DFT results

La6MnGe2S14 (space group P3) by r²SCAN -> distance to the convex hull 0.0 meV/atom, E_coh 5.21 eV/atom, volumetric mass density 4.50 g cm⁻³
Na6TiI8 (space group R-3m) by r2SCAN+U+rVV10 -> absolute value of the spin moment μ_S at the Ti site (SOC included) 1.74 μ_B, net spin magnetisation including spin-orbit coupling 2.00 μB per formula unit
AgMnIO6 (space group P312) by r²SCAN -> distance to the convex hull 8 meV/atom, E_coh 3.55 eV/atom, volumetric mass density 5.64 g cm⁻³, formation energy with SOC -0.831 eV/atom
intermetallic Pt3CuZn2 (space group P4/mmm) by r²SCAN -> avg. Bader charge (Pt) -0.58 e, avg. Bader charge (Cu) 0.40 e, avg. Bader charge (Zn) 0.67 e
intermetallic Rh2IrZn (space group P4/mmm) by r²SCAN -> 4d-projected electron count per Rh site in the occupied bands 8.4, centre of gravity of the occupied Rh 4d states with respect to the Fermi energy -2.93 eV, 5d-projected electron count per Ir site in the occupied bands 7.8, centre of gravity of the occupied Ir 5d states with respect to the Fermi energy -3.83 eV, 3d-projected electron count per Zn site in the occupied bands 10, centre of gravity of the occupied Zn 3d states with respect to the Fermi energy -7.28 eV
gadolinium nickel germanide (GdNiGe) (space group Pnma) by r²SCAN -> second-order elastic constant C44 74.3 GPa, second-order elastic constant C55 61.9 GPa, second-order elastic constant C66 57.7 GPa
Mn2AlGaGe2 (space group Imma), no spin by GGA-PBEsol -> unit cell dimension a 5.572 Å, unit-cell edge length b 5.566 Å, c 11.09 Å, volumetric mass density 6.798 g cm⁻³, mean distance to the closest neighbouring atom 2.467 Å
intermetallic BaZnGa3 (space group I-4m2) by r²SCAN -> shear elastic modulus 35.0 GPa, Young's modulus of elasticity 86.4 GPa, Poisson coefficient 0.23, volumetric mass density 6.21 g cm⁻³, incompressibility K 53.8 GPa, universal anisotropy index (5G_V/G_R + K_V/K_R − 6) 0.31
monoclinic Hf2Te (001)/tetragonal NbAs (001) interface by r2SCAN+rVV10 -> shortest interatomic distance across the interface 2.67 Å
OsAl2 (space group I4/mmm) by HSE -> calculated band gap 0.97 eV
layered perovskite potassium tetrafluorozincate by r²SCAN -> Zn–F nearest-neighbor distance 2.02 Å, K–F nearest-neighbor distance 2.61 Å
AgFe2S3 (space group P21/c) by r²SCAN -> valence-band separation E_v1 − E_v2 within the VBM spin channel 0.00 eV